According to r2SCAN+U, Sc2GaVO6 [R3] has a constant-volume specific heat capacity at 298 K of 0.620 J g⁻¹ K⁻¹.
At the DFT-r2SCAN level, takedaite (Ca₃(BO₃)₂) shows a constant-volume specific heat capacity at 298 K of 0.777 J g⁻¹ K⁻¹.
According to r2SCAN+rVV10, KDy₂Cl₇ [P2₁/c, #14] has a constant-volume specific heat capacity at 298 K of 0.385 J g⁻¹ K⁻¹.
At the r2SCAN+U level, BaMo₂O₂(P₂O₇)₂ [P2₁/c, #14] shows a constant-volume specific heat capacity at 298 K of 0.526 J g⁻¹ K⁻¹.
According to DFT-r2SCAN, chalcomenite (CuSeO₃·2H₂O) has a constant-volume specific heat capacity at 298 K of 0.699 J g⁻¹ K⁻¹.